Calculated properties

compound; space group; system; theory; result
tetragonal GeSi3; P-4m2; shear strain of +4.5% between the [110] and [001] directions; PET-MAD-S 1.6 (machine-learned potential); "E_strain 8.152 meV/atom; τ 2.859 GPa"
hexagonal MgZnO2; P-6m2; -2% [1-100] uniaxial strain; rigid-ion Morse (force field); "E_strain 0.714 meV/atom; uniaxial tensile stress (negative in compression) -0.973 GPa"
zinc-blende AlP; F-43m; -0.8% biaxial strain in the (110) plane; WC; "E_strain 1.478 meV/atom; average in-plane stress (tensile positive) -1.406 GPa"
trigonal Mo2S3Se; P3m1; (0001) in-plane biaxial strain of +3%, no out-of-plane cell relaxation; PET-OMAD-S+D3(BJ) (machine-learned potential); "E_strain 25.94 meV/atom; average in-plane stress (tensile positive) 7.774 GPa"
rhombohedral BaSrHfZrO6; R-3m; +1% [1-100] uniaxial strain; PET-MAD-S 1.6 (machine-learned potential); "E_strain 1.007 meV/atom; uniaxial tensile stress (negative in compression) 2.269 GPa"
tetragonal NaZnAs; P4/nmm; (001) in-plane biaxial strain of -2.25%, no out-of-plane cell relaxation; PET-MAD-S 1.6+D3(BJ) (machine-learned potential); "E_strain 7.946 meV/atom; average in-plane stress (tensile positive) -3.108 GPa"
GaAlN2; P3m1; -1.2% biaxial strain in the (0001) plane; PET-OMat-S (machine-learned potential); "E_strain 4.487 meV/atom; average in-plane stress (tensile positive) -5.467 GPa"
tetragonal silicon carbide (SiC); I-4m2; -2% (001) biaxial strain; PET-OMAD-S (machine-learned potential); "E_strain 3.982 meV/atom; average in-plane stress (tensile positive) -4.432 GPa"